Pb5SnS5Se (space group P3m1), Te substituting for Se, 1 in 4 by LDA => substitution energy E$_{sub}$ 0.50 eV
Chevrel-phase Mo$_3$Se$_4$, substitutional titanium impurity at the molybdenum site (TiMo), 1 in 12 by vdW-DF-C09 (remark: doubtful: it includes the strain energy of another functional's geometry) => substitution energy E$_{sub}$ -1.37 eV
ZrPtIn$_5$ (space group P4/mmm), substitutional lead impurity at the indium site (PbIn) (11-fold site), 1 in 20 by r²SCAN+SOC => substitution energy E$_{sub}$ 0.96 eV
LiCu$_2$SbSe$_4$ (space group I-42m), substitutional magnesium impurity at the antimony site (MgSb), 1 in 4 by BEEF-vdW (remark: doubtful: it includes the strain energy of another functional's geometry) => substitution energy E$_{sub}$ -0.88 eV
W2Mo2S7Te (space group Pm), I substituting for Te, 1 in 4 by r²SCAN+rVV10 (remark: doubtful: it includes the strain energy of another functional's geometry) => substitution energy E$_{sub}$ 1.06 eV
Ta$_4$W$_3$Mo (space group Pmmm), substitutional niobium impurity at the tantalum site (NbTa) (next to 4 Mo and 4 W), 1 in 16 by r²SCAN => substitution energy E$_{sub}$ 0.13 eV
AlB2-type ZrB$_2$, substitutional iron impurity at the zirconium site (FeZr), 1 in 8 by PBEsol => substitution energy E$_{sub}$ 4.17 eV
Y$_3$SbO$_7$ (space group Cmcm), substitutional germanium impurity at the antimony site (GeSb), 1 in 4 by HSE06 (remark: doubtful: it includes the strain energy of another functional's geometry) => substitution energy E$_{sub}$ 1.89 eV
Heusler TiPd$_2$Al, substitutional scandium impurity at the titanium site (ScTi), 1 in 8 by SevenNet-l3i5 (machine-learned potential) => substitution energy E$_{sub}$ -0.78 eV
MgLa3Al2 (space group P-3m1), Zr substituting for La (next to 4 Al and 4 Mg), 1 in 18 by PBEsol => substitution energy E$_{sub}$ 0.38 eV
Hf$_2$Te$_3$ (space group R-3), substitutional selenium impurity at the tellurium site (SeTe), 1 in 18 by PET-OMAD-S (machine-learned potential) => substitution energy E$_{sub}$ -0.72 eV
YAgSSe (space group P2$_1$), substitutional phosphorus impurity at the selenium site (PSe), 1 in 8 by r²SCAN-L (remark: doubtful: it includes the strain energy of another functional's geometry) => substitution energy E$_{sub}$ 2.11 eV
ZrCuSn (space group P-6m2), substitutional arsenic impurity at the tin site (AsSn), 1 in 12 by r²SCAN+SOC => substitution energy E$_{sub}$ -0.51 eV
YScInN$_3$ (space group P2/m), substitutional phosphorus impurity at the nitrogen site (PN) (next to 3 In, 1 Sc and 2 Y), 1 in 12 by r²SCAN+D3(BJ)-ATM => substitution energy E$_{sub}$ 2.42 eV
InGaSe$_2$ (space group Pmm2), substitutional germanium impurity at the gallium site (GeGa) (site 2 of 2), 1 in 8 by LDA (remark: doubtful: it includes the strain energy of another functional's geometry) => substitution energy E$_{sub}$ 1.46 eV
TiCu$_2$Al (space group P4mm), substitutional scandium impurity at the titanium site (ScTi) (site 2 of 3), 1 in 12 by r²SCAN+SOC (remark: doubtful: it includes the strain energy of another functional's geometry) => substitution energy E$_{sub}$ 0.33 eV